Formula	Symmetry	System	Functional	Remark	Result
1T-HfSe2	P-3m1	at 1.5 GPa	r2SCAN+D3(BJ)	without LO-TO splitting	highest Γ-point phonon frequency 227 cm^-1
Cu₂RhNi₅	Immm	-	DFT (r2SCAN)	-	Ni 3d partial density of states at the Fermi level per eV per Ni atom 1.04; Rh 4d partial density of states at the Fermi level per eV per Rh atom 1.09; Cu 3d partial density of states at the Fermi level per eV per Cu atom 0.30